DFT results

When Ti2ZnN (space group Cmcm, No. 63) is calculated with r2SCAN, the convex hull distance ΔE_hull is 0.0 meV/atom, the cohesive energy E_c is 5.08 eV atom⁻¹, the Fermi-level density of states is 0.52 per eV per atom, the Sommerfeld constant without mass enhancement is 4.92 mJ/(mol K²) and the crystallographic density D_x is 5.78 g/cm³.

When LaFeCo2 (space group R-3m) is calculated with r2SCAN, the convex hull distance ΔE_hull is 171 meV/atom, the cohesive energy E_c is 4.49 eV atom⁻¹, the Fermi-level density of states is 0.60 per eV per atom, the Sommerfeld constant without mass enhancement is 5.64 mJ/(mol K²) and the crystallographic density D_x is 7.06 g/cm³.

When SrCa2Rh (space group Cmcm) is calculated with r2SCAN, the convex hull distance ΔE_hull is 26 meV/atom, the cohesive energy E_c is 3.11 eV atom⁻¹, the Fermi-level density of states is 0.59 per eV per atom, the Sommerfeld constant without mass enhancement is 5.52 mJ/(mol K²) and the crystallographic density D_x is 3.50 g/cm³.

We ran r2SCAN on FeRh2Ir2 (space group Immm, No. 71) and found that its convex hull distance ΔE_hull is 55 meV/atom, its cohesive energy E_c is 6.01 eV atom⁻¹, its Fermi-level density of states is 0.97 per eV per atom, its Sommerfeld constant without mass enhancement is 11.45 mJ/(mol K²), its crystallographic density D_x is 15.74 g/cm³ and its ΔE_f with SOC is -0.063 eV atom⁻¹.

We ran r2SCAN on L10 FeAu and found that its convex hull distance ΔE_hull is 111 meV/atom, its cohesive energy E_c is 3.93 eV atom⁻¹, its Fermi-level density of states is 0.53 per eV per atom, its Sommerfeld constant without mass enhancement is 2.48 mJ/(mol K²), its crystallographic density D_x is 13.93 g/cm³ and its ΔE_f with SOC is 0.083 eV atom⁻¹.

We ran r2SCAN on Y2PdPt (space group P21/m) and found that its convex hull distance ΔE_hull is 1 meV/atom, its cohesive energy E_c is 5.65 eV atom⁻¹, its Fermi-level density of states is 0.60 per eV per atom, its Sommerfeld constant without mass enhancement is 5.64 mJ/(mol K²), its crystallographic density D_x is 8.98 g/cm³ and its ΔE_f with SOC is -1.127 eV atom⁻¹.

We ran r2SCAN on W6Fe7 (space group R-3m, No. 166) and found that its convex hull distance ΔE_hull is 129 meV/atom, its cohesive energy E_c is 6.06 eV atom⁻¹, its Fermi-level density of states is 0.90 per eV per atom, its Sommerfeld constant without mass enhancement is 27.6 mJ/(mol K²), its crystallographic density D_x is 14.41 g/cm³ and its ΔE_f with SOC is 0.133 eV atom⁻¹.

We ran r2SCAN on Mg2RhGa6 (space group P-3m1, No. 164) and found that its convex hull distance ΔE_hull is 61 meV/atom, its cohesive energy E_c is 3.13 eV atom⁻¹, its Fermi-level density of states is 0.32 per eV per atom, its Sommerfeld constant without mass enhancement is 6.84 mJ/(mol K²) and its crystallographic density D_x is 6.14 g/cm³.

When Sc3ZnO (space group C2/m, No. 12) is calculated with r2SCAN, the convex hull distance ΔE_hull is 104 meV/atom, the cohesive energy E_c is 4.69 eV atom⁻¹, the Fermi-level density of states is 0.47 per eV per atom, the Sommerfeld constant without mass enhancement is 5.50 mJ/(mol K²) and the crystallographic density D_x is 4.04 g/cm³.

When Sr3YAl8 (space group R3m, No. 160) is calculated with r2SCAN, the convex hull distance ΔE_hull is 37 meV/atom, the cohesive energy E_c is 3.52 eV atom⁻¹, the Fermi-level density of states is 0.41 per eV per atom, the Sommerfeld constant without mass enhancement is 11.5 mJ/(mol K²) and the crystallographic density D_x is 3.49 g/cm³.

When TiTaGaN (space group P-6m2, No. 187) is calculated with r2SCAN, the convex hull distance ΔE_hull is 106 meV/atom, the cohesive energy E_c is 6.09 eV atom⁻¹, the Fermi-level density of states is 0.48 per eV per atom, the Sommerfeld constant without mass enhancement is 4.52 mJ/(mol K²), the crystallographic density D_x is 9.76 g/cm³ and the ΔE_f with SOC is -1.026 eV atom⁻¹.

We ran r2SCAN+U on FrW2O6 (space group I41/amd, No. 141) and found that its convex hull distance ΔE_hull is 9 meV/atom, its Fermi-level density of states is 0.06 per eV per atom, its Sommerfeld constant without mass enhancement is 1.26 mJ/(mol K²) and its crystallographic density D_x is 8.21 g/cm³.

When ThCr2Si2-type LaCo2P2 is calculated with r2SCAN, the convex hull distance ΔE_hull is 0.0 meV/atom, the cohesive energy E_c is 5.04 eV atom⁻¹, the Fermi-level density of states is 0.49 per eV per atom, the Sommerfeld constant without mass enhancement is 5.70 mJ/(mol K²) and the crystallographic density D_x is 6.64 g/cm³. In the lab, it shows a Sommerfeld coefficient of 19 mJ/(mol K²) (single crystal, C/T vs T^2 plot).

We ran r2SCAN on SrCoP (space group P213) and found that its convex hull distance ΔE_hull is 135 meV/atom, its cohesive energy E_c is 4.04 eV atom⁻¹, its Fermi-level density of states is 0.31 per eV per atom, its Sommerfeld constant without mass enhancement is 2.19 mJ/(mol K²) and its crystallographic density D_x is 5.18 g/cm³.

We ran r2SCAN on NbCrP (space group Pnma, No. 62) and found that its convex hull distance ΔE_hull is 0.0 meV/atom, its cohesive energy E_c is 5.20 eV atom⁻¹, its Fermi-level density of states is 0.36 per eV per atom, its Sommerfeld constant without mass enhancement is 2.55 mJ/(mol K²) and its crystallographic density D_x is 7.14 g/cm³.

We ran r2SCAN on La6MgGa2 (space group Immm, No. 71) and found that its convex hull distance ΔE_hull is 47 meV/atom, its cohesive energy E_c is 3.76 eV atom⁻¹, its Fermi-level density of states is 1.10 per eV per atom, its Sommerfeld constant without mass enhancement is 23.31 mJ/(mol K²) and its crystallographic density D_x is 5.56 g/cm³.

We ran r2SCAN on Ca2InSn (space group Fm-3m) and found that its convex hull distance ΔE_hull is 80 meV/atom, its cohesive energy E_c is 3.07 eV atom⁻¹, its Fermi-level density of states is 0.53 per eV per atom, its Sommerfeld constant without mass enhancement is 4.96 mJ/(mol K²), its crystallographic density D_x is 4.59 g/cm³ and its ΔE_f with SOC is -0.620 eV atom⁻¹.

We ran r2SCAN on AgSn2 (space group I4/mcm, No. 140) and found that its convex hull distance ΔE_hull is 144 meV/atom, its cohesive energy E_c is 2.99 eV atom⁻¹, its Fermi-level density of states is 0.39 per eV per atom, its Sommerfeld constant without mass enhancement is 2.76 mJ/(mol K²), its crystallographic density D_x is 8.06 g/cm³ and its ΔE_f with SOC is 0.148 eV atom⁻¹.

We ran r2SCAN on Hf3Zr3GaSb2 (space group P-62m) and found that its convex hull distance ΔE_hull is 0.0 meV/atom, its cohesive energy E_c is 5.60 eV atom⁻¹, its Fermi-level density of states is 0.30 per eV per atom, its Sommerfeld constant without mass enhancement is 6.48 mJ/(mol K²), its crystallographic density D_x is 9.62 g/cm³ and its ΔE_f with SOC is -0.700 eV atom⁻¹.

We ran r2SCAN+rVV10 on Sb2Se (space group P2/m, No. 10) and found that its convex hull distance ΔE_hull is 104 meV/atom, its cohesive energy E_c is 2.82 eV atom⁻¹, its Fermi-level density of states is 0.36 per eV per atom, its Sommerfeld constant without mass enhancement is 2.52 mJ/(mol K²), its crystallographic density D_x is 6.54 g/cm³ and its ΔE_f with SOC is -0.054 eV atom⁻¹.

We ran r2SCAN on ScInGa2 (space group P4/mmm, No. 123) and found that its convex hull distance ΔE_hull is 38 meV/atom, its cohesive energy E_c is 3.46 eV atom⁻¹, its Fermi-level density of states is 0.38 per eV per atom, its Sommerfeld constant without mass enhancement is 3.56 mJ/(mol K²) and its crystallographic density D_x is 6.57 g/cm³.

When Nb2AuSn (space group I4/mmm, No. 139) is calculated with r2SCAN, the convex hull distance ΔE_hull is 0.0 meV/atom, the cohesive energy E_c is 5.10 eV atom⁻¹, the Fermi-level density of states is 0.30 per eV per atom, the Sommerfeld constant without mass enhancement is 2.88 mJ/(mol K²), the crystallographic density D_x is 11.4 g/cm³ and the ΔE_f with SOC is -0.230 eV atom⁻¹.

We ran r2SCAN on CuSnAs (space group P3m1) and found that its convex hull distance ΔE_hull is 153 meV/atom, its cohesive energy E_c is 3.26 eV atom⁻¹, its Fermi-level density of states is 0.23 per eV per atom, its Sommerfeld constant without mass enhancement is 1.62 mJ/(mol K²), its crystallographic density D_x is 6.78 g/cm³ and its ΔE_f with SOC is 0.090 eV atom⁻¹.

When LaNiCuAs2 (space group I-4m2, No. 119) is calculated with r2SCAN, the convex hull distance ΔE_hull is 56 meV/atom, the cohesive energy E_c is 4.45 eV atom⁻¹, the Fermi-level density of states is 0.50 per eV per atom, the Sommerfeld constant without mass enhancement is 5.90 mJ/(mol K²) and the crystallographic density D_x is 7.55 g/cm³.

When Ca3Rh2Bi3 (space group Cmcm, No. 63) is calculated with r2SCAN+rVV10, the convex hull distance ΔE_hull is 40 meV/atom, the cohesive energy E_c is 3.96 eV atom⁻¹, the Fermi-level density of states is 0.46 per eV per atom, the Sommerfeld constant without mass enhancement is 8.80 mJ/(mol K²), the crystallographic density D_x is 7.87 g/cm³ and the ΔE_f with SOC is -0.683 eV atom⁻¹.

We ran r2SCAN on Ca2LaIn3 (space group Cmmm) and found that its convex hull distance ΔE_hull is 6 meV/atom, its cohesive energy E_c is 3.15 eV atom⁻¹, its Fermi-level density of states is 0.43 per eV per atom, its Sommerfeld constant without mass enhancement is 6.06 mJ/(mol K²) and its crystallographic density D_x is 5.33 g/cm³.

When Y8Zn2Ga (space group C2/m, No. 12) is calculated with r2SCAN, the convex hull distance ΔE_hull is 56 meV/atom, the cohesive energy E_c is 3.76 eV atom⁻¹, the Fermi-level density of states is 0.73 per eV per atom, the Sommerfeld constant without mass enhancement is 18.8 mJ/(mol K²) and the crystallographic density D_x is 5.02 g/cm³.

When Ba3Pt2Sn3 (space group Cmcm, No. 63) is calculated with r2SCAN, the convex hull distance ΔE_hull is 91 meV/atom, the cohesive energy E_c is 4.25 eV atom⁻¹, the Fermi-level density of states is 0.50 per eV per atom, the Sommerfeld constant without mass enhancement is 9.44 mJ/(mol K²), the crystallographic density D_x is 7.82 g/cm³ and the ΔE_f with SOC is -0.827 eV atom⁻¹.

When Mg5NiCu4 (space group P4/mmm, No. 123) is calculated with r2SCAN, the convex hull distance ΔE_hull is 58 meV/atom, the cohesive energy E_c is 2.94 eV atom⁻¹, the Fermi-level density of states is 0.35 per eV per atom, the Sommerfeld constant without mass enhancement is 8.2 mJ/(mol K²) and the crystallographic density D_x is 4.84 g/cm³.

We ran r2SCAN on Zr5Pd3 (space group Pmmm) and found that its convex hull distance ΔE_hull is 33 meV/atom, its cohesive energy E_c is 5.60 eV atom⁻¹, its Fermi-level density of states is 0.77 per eV per atom, its Sommerfeld constant without mass enhancement is 14.56 mJ/(mol K²) and its crystallographic density D_x is 8.16 g/cm³.

We ran r2SCAN on CrPt6Ag (space group P4/mmm) and found that its convex hull distance ΔE_hull is 22 meV/atom, its cohesive energy E_c is 5.23 eV atom⁻¹, its Fermi-level density of states is 0.97 per eV per atom, its Sommerfeld constant without mass enhancement is 18.32 mJ/(mol K²), its crystallographic density D_x is 18.17 g/cm³ and its ΔE_f with SOC is -0.160 eV atom⁻¹.

We ran r2SCAN on Ni5Pt7 (space group Pm, No. 6) and found that its convex hull distance ΔE_hull is 48 meV/atom, its cohesive energy E_c is 5.33 eV atom⁻¹, its Fermi-level density of states is 0.79 per eV per atom, its Sommerfeld constant without mass enhancement is 22.3 mJ/(mol K²), its crystallographic density D_x is 16.81 g/cm³ and its ΔE_f with SOC is -0.070 eV atom⁻¹.